{"compound": "NiIr", "space_group": "#59", "method": "r2SCAN", "states at Fermi level with spin-orbit coupling [per eV per atom]": 1.03, "cohesive energy with spin-orbit coupling [eV/atom]": 5.45}
{"compound": "Hf3VRh2", "space_group": "P4/mmm", "method": "r2SCAN", "states at Fermi level with spin-orbit coupling [per eV per atom]": 0.67, "cohesive energy with spin-orbit coupling [eV/atom]": 6.18}
{"compound": "ScHfPd2", "space_group": "#123", "method": "r2SCAN", "states at Fermi level with spin-orbit coupling [per eV per atom]": 0.77}
{"compound": "Sc5Ge2Te2", "space_group": "#64", "method": "r2SCAN", "states at Fermi level with spin-orbit coupling [per eV per atom]": 0.67}
{"compound": "Sc3Zr3FeTe2", "space_group": "P-62m", "method": "r2SCAN", "states at Fermi level with spin-orbit coupling [per eV per atom]": 1.03}
{"compound": "MnFeSn4", "space_group": "#97", "method": "r2SCAN", "states at Fermi level with spin-orbit coupling [per eV per atom]": 0.46}
{"compound": "Hf2Ta3Si4", "space_group": "#14", "method": "r2SCAN", "states at Fermi level with spin-orbit coupling [per eV per atom]": 0.31, "cohesive energy with spin-orbit coupling [eV/atom]": 6.72}
{"compound": "Y4SiTeSe2", "space_group": "#10", "method": "r²SCAN+rVV10", "states at Fermi level with spin-orbit coupling [per eV per atom]": 0.33}
{"compound": "PaHCl2", "space_group": "#160", "method": "r²SCAN+rVV10", "states at Fermi level with spin-orbit coupling [per eV per atom]": 0.04}
{"compound": "TiPdAu2", "space_group": "#59", "method": "r2SCAN", "states at Fermi level with spin-orbit coupling [per eV per atom]": 0.37}
{"compound": "CaZrSb2", "space_group": "#166", "method": "r²SCAN+rVV10", "states at Fermi level with spin-orbit coupling [per eV per atom]": 0.20}
{"compound": "Ca5Pt2Sn5", "space_group": "#12", "method": "r2SCAN", "states at Fermi level with spin-orbit coupling [per eV per atom]": 0.52}
{"compound": "ScHfRhPt", "space_group": "#216", "method": "r2SCAN", "states at Fermi level with spin-orbit coupling [per eV per atom]": 0.69, "cohesive energy with spin-orbit coupling [eV/atom]": 6.16}
{"compound": "Ho5Ir4Si10", "space_group": "#127", "method": "r2SCAN", "states at Fermi level with spin-orbit coupling [per eV per atom]": 0.36}
{"compound": "Zr3TaFe8", "space_group": "#160", "method": "r2SCAN", "states at Fermi level with spin-orbit coupling [per eV per atom]": 0.59, "cohesive energy with spin-orbit coupling [eV/atom]": 5.25}
{"compound": "CaIrGaAl3", "space_group": "#51", "method": "r2SCAN", "states at Fermi level with spin-orbit coupling [per eV per atom]": 0.26}
{"compound": "Ta3Cr8Si8", "space_group": "Pnma", "method": "r2SCAN", "states at Fermi level with spin-orbit coupling [per eV per atom]": 0.54, "cohesive energy with spin-orbit coupling [eV/atom]": 4.96}
{"compound": "CaMg2Au4", "space_group": "Immm", "method": "r2SCAN", "states at Fermi level with spin-orbit coupling [per eV per atom]": 0.30}
{"compound": "Sc8RuBi2", "space_group": "#71", "method": "r2SCAN", "states at Fermi level with spin-orbit coupling [per eV per atom]": 0.69}
{"compound": "Ca3In2Bi4", "space_group": "#58", "method": "r²SCAN+rVV10", "states at Fermi level with spin-orbit coupling [per eV per atom]": 0.10}
{"compound": "BiSc5Te4", "space_group": "Immm", "method": "r²SCAN+rVV10", "states at Fermi level with spin-orbit coupling [per eV per atom]": 0.66}
{"compound": "CsAg2Sb", "space_group": "#166", "method": "r²SCAN+rVV10", "states at Fermi level with spin-orbit coupling [per eV per atom]": 0.14}
{"compound": "Sc2HfIr", "space_group": "#63", "method": "r2SCAN", "states at Fermi level with spin-orbit coupling [per eV per atom]": 0.76, "cohesive energy with spin-orbit coupling [eV/atom]": 5.68}
{"compound": "V2W3Cr2", "space_group": "#166", "method": "r2SCAN", "states at Fermi level with spin-orbit coupling [per eV per atom]": 0.42, "cohesive energy with spin-orbit coupling [eV/atom]": 5.54}
{"compound": "AuAsTe4", "space_group": "#12", "method": "r²SCAN+rVV10", "states at Fermi level with spin-orbit coupling [per eV per atom]": 0.46}
{"compound": "TiAuZn4", "space_group": "#191", "method": "r2SCAN", "states at Fermi level with spin-orbit coupling [per eV per atom]": 0.42}
{"compound": "ZrCoSn", "space_group": "P-62m", "method": "r2SCAN", "states at Fermi level with spin-orbit coupling [per eV per atom]": 0.22}
{"compound": "AcPtP", "space_group": "#194", "method": "r2SCAN", "states at Fermi level with spin-orbit coupling [per eV per atom]": 0.23}
{"compound": "TiTa4S8", "space_group": "#194", "method": "r2SCAN", "states at Fermi level with spin-orbit coupling [per eV per atom]": 0.32, "cohesive energy with spin-orbit coupling [eV/atom]": 5.84}
{"compound": "CsLiAm2O4", "space_group": "#63", "method": "r2SCAN", "states at Fermi level with spin-orbit coupling [per eV per atom]": 0.29}
{"compound": "Ag3Sn", "space_group": "#194", "method": "r2SCAN", "states at Fermi level with spin-orbit coupling [per eV per atom]": 0.27}
{"compound": "NiCrTe2", "space_group": "#14", "method": "r²SCAN+rVV10", "states at Fermi level with spin-orbit coupling [per eV per atom]": 0.30}